Simulation summary

spinel ZnIn$_{2}$O$_{4}$ (space group #227), electrons in the conduction band by r2SCAN+SOC => peak thermoelectric power factor per relaxation time at room temperature 1.9 ×10¹⁰ W/(m K² s), peak thermoelectric power factor per relaxation time at 600 K 5.3 ×10¹⁰ W/(m K² s), peak thermoelectric power factor per relaxation time at 900 K 9.5 ×10¹⁰ W/(m K² s)
SrIn$_{2}$ (space group #194), hole-type charge carriers by HSE06+SOC => peak thermoelectric power factor per relaxation time at room temperature 1.7 ×10¹⁰ W/(m K² s), peak thermoelectric power factor per relaxation time at 600 K 6.4 ×10¹⁰ W/(m K² s), peak thermoelectric power factor per relaxation time at 900 K 12 ×10¹⁰ W/(m K² s)
Ca3N2 (space group C2/m), electrons by HSE06+SOC => peak thermoelectric power factor per relaxation time at room temperature 2.2 ×10¹⁰ W/(m K² s)
Zn3BeS4 (space group R3m), electrons by r2SCAN+SOC => peak thermoelectric power factor per relaxation time at room temperature 7.2 ×10¹⁰ W/(m K² s), peak thermoelectric power factor per relaxation time at 600 K 24 ×10¹⁰ W/(m K² s), peak thermoelectric power factor per relaxation time at 900 K 44 ×10¹⁰ W/(m K² s)